TiPt5Zn2 (space group I4/mmm)
functional: r²SCAN
ρλ along the worst axis: 15.1 ×10⁻¹⁶ Ω m²

BaHfAu2Ga2 (space group P-6m2)
functional: r²SCAN
incompressibility: 82 GPa

Ca8RhBi2 (space group C2/m)
functional: r²SCAN
number of electrons in occupied 4d states per Rh atom: 9.0
E_F-referenced center of mass of the occupied Rh 4d partial DOS: -1.87 eV
number of electrons in occupied 6s states per Bi atom: 1.9
E_F-referenced center of mass of the occupied Bi 6s partial DOS: -11.21 eV
number of electrons in occupied 6p states per Bi atom: 4.9
E_F-referenced center of mass of the occupied Bi 6p partial DOS: -2.75 eV

Ba3SrZn4O8 (space group Pm)
functional: PBEsol
aggregate shear-wave velocity V_S: 2.755 km/s
Debye characteristic temperature from elastic data: 373.4 K

molysite (iron trichloride)
functional: r²SCAN+U+rVV10 and HSE06
clamped-ion dielectric permittivity ε(∞): 4.04
ε_ionic: 4.27
index of refraction: 2.01
birefringence: 0.277
reflectance in the transparent region below the gap: 0.113
electronic polarizability: 11.1 Å³ per formula unit

Zr3WN6 (space group Cmc2_1)
functional: r²SCAN
lattice vibrational free energy at 50 K: 73 meV per atom
lattice vibrational free energy at 100 K: 72 meV per atom
lattice vibrational free energy at 200 K: 64 meV per atom
lattice vibrational free energy at 298 K: 49 meV per atom
lattice vibrational free energy at 600 K: -32 meV per atom
lattice vibrational free energy at 1000 K: -194 meV per atom

Sr2Ni3CuSb4 (space group P-4m2)
functional: r²SCAN
R(450 nm): 35 %
R(550 nm): 29 %
R(633 nm): 39 %
R(650 nm): 43 %

chalcopyrite cadmium silicon diarsenide, +1.5% shear strain between [110] and [001]
functional: HSE06
calculated min. direct gap: 1.408 eV
strain energy per atom: 0.813 meV per atom
shearing stress: 0.724 GPa
observed: unstrained CdSiAs2 (I-42d): band gap 1.6 eV

AsSe2 (space group R-3m)
functional: LDA
electronic density of states near the Fermi level (within about 0.2 eV): 0.543 states/eV per atom

NaFe2Br6 (space group C2)
functional: r²SCAN+U+rVV10
formation energy: -0.9 eV per atom

KAlGeSe3 (space group P21/m)
functional: r²SCAN+rVV10
size of the Al NMR quadrupolar coupling C_Q: 0.985 MHz
max. NQR freq. (Al): 0.279 MHz
zz component of the Ge electric-field-gradient tensor in its principal axis system: -7.85 ×10²¹ V/m²
EFG asymmetry parameter η at the Ge site: 0.21
size of the Ge NMR quadrupolar coupling C_Q: 37.2 MHz
max. NQR freq. (Ge): 6.18 MHz

Ba2BiBr (space group R-3m)
functional: HSE06
cell volume per atom: 44 Å³/atom

LaNiO2 (space group C2/m)
functional: r²SCAN+U
calculated energy gap: 2.3 eV

CaPdPt2O6 (space group Cmmm)
functional: r²SCAN
maximum polar-mode LO frequency ω_LO: 684 cm-1

CdIn2GeN4 (space group I-42m)
functional: r²SCAN
Fröhlich α (electrons): 0.203
conduction-band polaron binding energy: 14 meV
polaron effective mass m*_p (electron): 0.073 mₑ
hole Fröhlich parameter α_h: 0.692
polaron binding energy for holes: 49 meV
average energy of the polar longitudinal-optic modes: 69 meV

orthorhombic YFeO3(001)/tetragonal BaSrTi2O6(100) [perovskite (110)] heterojunction
functional: r²SCAN+rVV10 with HSE06 band edges
ΔE_v (film relative to the substrate): 0.72 eV
ΔE_c (film relative to the substrate): 1.05 eV